{"compound": "A15 GaNb3", "space_group": "Pm-3n, no. 223", "method": "AM05", "conventional cell volume (8 atoms) [Å³]": 135.5}
{"compound": "CuK5Se3", "space_group": "P-62m, no. 189", "method": "DFT-PBEsol", "conventional cell volume (Z = 1) [Å³]": 311.3}
{"compound": "Sn4GeS4Se6", "space_group": "P3m1, no. 156", "method": "PET-OMat-S+D3(BJ) (machine-learned potential)", "conventional cell volume [Å³]": 355.3, "number of formula units Z": 1}
{"compound": "Ti2SrBaO6", "space_group": "Fm-3m, no. 225", "method": "DFT-PBEsol", "conventional cell volume [Å³]": 488.5, "number of atoms in the cell": 40}